chalcopyrite BeSiAs2 (I-42d) by HSE06 with spin-orbit coupling => excess of the least direct gap over the band gap by HSE06 with spin-orbit coupling 0.00 eV, narrowing of HSE06's band gap by spin-orbit coupling 0.10 eV